First-principles data

Crystal, Symmetry, Method, Result
cubic Ti3Te, Pm-3m, PBEsol+DMFT, Sommerfeld coefficient γ 17.660 mJ/(mol K²)
tetragonal Ti5TaRh4, P4/mmm, DFT-r2SCAN, hull distance 40 meV/atom; crystal binding energy relative to isolated atoms 5.97 eV/atom; density of states at the Fermi level 0.92 per eV per atom; bare Sommerfeld coefficient 21.6 mJ/(mol K²); crystallographic density Dx 9.06 g/cm3; spin-orbit-corrected formation energy per atom -0.656 eV/atom
cubic Hf2MoAg, Fm-3m, DFT-r2SCAN, wavenumber of the lowest-lying optical phonon at the Brillouin zone centre (negative if imaginary) 140.0 1/cm; αV/3 (300 K) 8.001 ×10⁻⁶ K⁻¹; macroscopic Grüneisen parameter at 300 K 1.691; constant-pressure heat capacity (Cp) at 300 K 99.40 J/(mol K); absolute entropy at 298.15 K 155.68 J/(mol K)
tetragonal MgRh2Al, P4/mmm, PET-OMAD-S (machine-learned potential), wavenumber of the lowest-lying optical phonon at the Brillouin zone centre (negative if imaginary) 134.2 1/cm; αV/3 (300 K) 9.696 ×10⁻⁶ K⁻¹; linear thermal expansion coefficient perpendicular to the c axis at 300 K 9.715 ×10⁻⁶ K⁻¹; linear expansion coefficient α∥c at 300 K 9.658 ×10⁻⁶ K⁻¹; macroscopic Grüneisen parameter at 300 K 1.732; constant-pressure heat capacity (Cp) at 300 K 90.92 J/(mol K)
Zr6Ir5Pd, P2/m, DFT-r2SCAN, hull distance 99 meV/atom; crystal binding energy relative to isolated atoms 6.99 eV/atom; density of states at the Fermi level 0.66 per eV per atom; bare Sommerfeld coefficient 18.6 mJ/(mol K²); crystallographic density Dx 12.48 g/cm3; spin-orbit-corrected formation energy per atom -0.828 eV/atom
VMnGa2, F-43m, PBEsol+DMFT, Sommerfeld coefficient γ 0.960 mJ/(mol K²)
tetragonal ScTi4Fe5, P4/mmm, DFT-r2SCAN, hull distance 59 meV/atom; crystal binding energy relative to isolated atoms 4.76 eV/atom; density of states at the Fermi level 0.21 per eV per atom; bare Sommerfeld coefficient 4.9 mJ/(mol K²); crystallographic density Dx 6.55 g/cm3
hexagonal ordered Zr0.5Ti0.5Rh3, P6_3/mmc, DFT-r2SCAN, hull distance 48 meV/atom; crystal binding energy relative to isolated atoms 6.03 eV/atom; density of states at the Fermi level 0.98 per eV per atom; bare Sommerfeld coefficient 9.28 mJ/(mol K²); crystallographic density Dx 10.76 g/cm3